Calculated properties

Crystal  Symmetry  Method  Remark  Result
Bi2CuRuO6  P21/c  DFT (r2SCAN)  elastically unstable  C11 210 GPa; C12 75.2 GPa; C13 83.6 GPa; C22 135 GPa; C23 105 GPa; C33 234 GPa
Na2Mg(CO3)2  R-3  DFT (r2SCAN)  -  C11 186 GPa; C12 49.2 GPa; C13 34.0 GPa; C33 108 GPa; C44 25.3 GPa; C14 -12.9 GPa
orthorhombic Sn₂Nb  Fddd, No. 70  DFT (r2SCAN)  -  C11 165 GPa; C12 79.4 GPa; C13 59.5 GPa; C22 179 GPa; C23 65.8 GPa; C33 184 GPa
rhombohedral InScS₂  R3m, No. 160  DFT (r2SCAN)  -  C11 90.5 GPa; C12 26.3 GPa; C13 19.6 GPa; C33 94.8 GPa; C44 16.6 GPa; C14 -1.5 GPa
monoclinic WNiDyNaO₆  P2₁, No. 4  r²SCAN+U  -  C44 74.4 GPa; C55 70.8 GPa; C66 79.6 GPa; C15 4.7 GPa; C25 -2.7 GPa; C35 11.6 GPa
triclinic Nb₈Li₇O₂₄  P1, No. 1  DFT (r2SCAN)  -  C11 182 GPa; C12 77.8 GPa; C13 68.8 GPa; C22 202 GPa; C23 63.2 GPa; C33 189 GPa
tetragonal Cu₃Ni  P4/mmm, No. 123  DFT (r2SCAN)  -  C11 278 GPa; C12 100 GPa; C13 162 GPa; C33 215 GPa; C44 104 GPa; C66 36.4 GPa
triclinic TiW₃P₆O₂₄  P1, No. 1  r²SCAN+U  -  C11 120 GPa; C12 6.1 GPa; C13 45.2 GPa; C22 94.1 GPa; C23 46.0 GPa; C33 71.4 GPa
tetragonal IrRh₉Cr₂  P4/mmm, No. 123  DFT (r2SCAN)  -  C11 413 GPa; C12 177 GPa; C13 174 GPa; C33 405 GPa; C44 195 GPa; C66 195 GPa
Eu4OCl6  P63mc  r²SCAN+rVV10 and HSE06  -  C11 71.6 GPa; C12 36.8 GPa; C13 29.8 GPa; C33 60.5 GPa; C44 14.9 GPa
monoclinic InRhBa₅  C2/c, No. 15  DFT (r2SCAN)  elastically unstable  C46 1.8 GPa
orthorhombic Cu₃PtY₂  Pmm2, No. 25  DFT (r2SCAN)  -  C11 111 GPa; C12 68.8 GPa; C13 68.6 GPa; C22 147 GPa; C23 120 GPa; C33 152 GPa
rhombohedral GaSbO₃  R3̄, No. 148  r²SCAN+rVV10  -  C11 195 GPa; C12 64.3 GPa; C13 13.6 GPa; C33 25.4 GPa; C44 11.9 GPa; C14 2.7 GPa
Y2GaGe  P21/m  DFT (r2SCAN)  -  C46 12.8 GPa
orthorhombic MgCuO₂  Cmme, No. 67  DFT (r2SCAN)  -  C11 265 GPa; C12 121 GPa; C13 73.0 GPa; C22 358 GPa; C23 114 GPa; C33 249 GPa
cubic Co₆Y₁₂Ca  Im3̄, No. 204  DFT (r2SCAN)  -  C11 68.3 GPa; C12 26.7 GPa; C44 20.9 GPa